First-principles data

formula	space group	system	theory	result
SnP2Se3S3	R3	T = 600 K	r2SCAN+rVV10	median phonon mean free path for heat conduction 34 nm; median phonon group velocity (heat-carrying modes) 2.3 km/s; thermal-conductivity-weighted median phonon lifetime 12 ps
As2Te5	C2/m	(100)-plane biaxial strain: -1%	r2SCAN+D3(BJ)	DOS within ~0.2 eV of E_F 0.072 states/eV per atom